DFT results

Task: estimate the r²SCAN+rVV10 with HSE06 band edges result for S on N's site in hexagonal antiperovskite Ba3SbN [P63/mmc] (remark: further charges may be stable).
Answer: charge-state transition level (+1/0) under the CBM 0.01 eV

Q: What does r²SCAN+rVV10 give for amorphous carbon (mass density 3.464 g cm⁻³) (remark: a learned potential made the glass; the glass is under strong stress; this method failed its lab check; its conductivities tend to be low)?
A: The vibrational thermal conductivity at 100 K in the Allen–Feldman model is 0.540 W/(m·K), the vibrational thermal conductivity at 150 K in the Allen–Feldman model is 1.18 W/(m·K), the vibrational thermal conductivity at 200 K in the Allen–Feldman model is 1.85 W/(m·K), the vibrational thermal conductivity at 250 K in the Allen–Feldman model is 2.48 W/(m·K), the vibrational thermal conductivity at 400 K in the Allen–Feldman model is 3.88 W/(m·K) and the vibrational thermal conductivity at 500 K in the Allen–Feldman model is 4.45 W/(m·K).

Q: What does r²SCAN+rVV10 give for CdAlBiTe [R3m]?
A: The single-axis rms displacement u_rms (Cd, 0 K) is 0.049 Å, the single-axis rms displacement u_rms (Al, 0 K) is 0.056 Å, the single-axis rms displacement u_rms (Bi, 0 K) is 0.038 Å and the single-axis rms displacement u_rms (Te, 0 K) is 0.042 Å.

Q: What does r2SCAN give for monoclinic Pt8Cu3B2 [C2/m]?
A: The average volume per atom is 14 Å^3/atom.

Task: estimate the r²SCAN+rVV10 result for Pt5Bi8I3 [C2/m].
Answer: elastic constant C46 3.8 GPa

Q: What does r2SCAN give for La2LuS3 [P-3m1]?
A: The electronic DOS at the Fermi energy is 0.48 per eV per atom.

Task: estimate the r²SCAN+rVV10 result for monoclinic NbSb2 (20-1) covered by orthorhombic PtSi (011).
Answer: work of separation 1.63 J m⁻², minimum interfacial distance 2.53 Å and contact potential difference Φ(PtSi) − Φ(NbSb2) 0.202 eV

Q: What does optB88-vdW+SOC give for tetragonal SrCoCdGa2 [P4/mmm] (in the SrCoZnGa2 lattice)?
A: The net spin moment is 0.0 μB per atom.

Q: What does r²SCAN+rVV10 give for monoclinic Rb3Ba2US6 [C2/m]?
A: The electric field gradient Vzz at Ba is 8.28 ×10²¹ V/m², the Ba quadrupolar asymmetry parameter ηQ is 0.04, the size of the Ba NMR quadrupolar coupling CQ is 47.3 MHz and the maximum barium nuclear quadrupole resonance (NQR) frequency is 23.6 MHz.

Q: What does r2SCAN give for BaTiRhP2 [I-4m2]?
A: The unscreened Drude plasma energy is 2.79 eV, the smallest principal value of unscreened ħω_p is 1.37 eV, the lowest bulk plasmon energy is 12.66 eV, the solar-weighted absorptance of an optically thick sample is 58 %, the visible light transmission (VLT) through a 10 nm film is 34 % and the width of the photon-energy range with hyperbolic dispersion is 0.00 eV.

Task: estimate the r²SCAN with HSE06 band edges result for S on O's site in InO [I4/mmm] (in the growth that favours it most).
Answer: defect formation energy at the valence band maximum (q = +1) 1.75 eV and defect formation energy at the valence band maximum (q = 0) 1.65 eV

Q: What does r²SCAN+rVV10 give for a-Te-Ge-Se-Ga (30 at.% Ge, 30 at.% Se and 9 at.% Ga, balance Te) (remark: a learned potential made the glass)?
A: The dens. is 5.000 g/cc, the E-modulus is 24.482 GPa, the mean coordination number is 2.858, the mean bond length ⟨d⟩ is 2.543 Å and the E_form is -0.148 eV/atom.

Task: estimate the HSE06 result for Ti3CrN4 [R-3m].
Answer: largest atomic spin magnetic moment 2.611 μ_B

Task: estimate the r²SCAN+rVV10 result for trigonal RbAgTcCl6 [P-31c].
Answer: dNN(Tc–Cl) 2.36 Å, dNN(Ag–Cl) 2.73 Å and dNN(Rb–Cl) 3.22 Å

Q: What does r²SCAN+rVV10 give for amorphous Si53Al47 oxynitride with 25% N (remark: a learned potential made the glass)?
A: The dens. is 2.822 g/cc, the E-modulus is 141.499 GPa, the average cation coordination number is 4.174, the mean bond length ⟨d⟩ is 1.744 Å and the E_form is -2.528 eV/atom.

Q: What does r²SCAN+D3(BJ) give for monoclinic HfSe2Br2 [C2/m]?
A: The average distance between Br and its 2 nearest neighbours is 2.749 Å.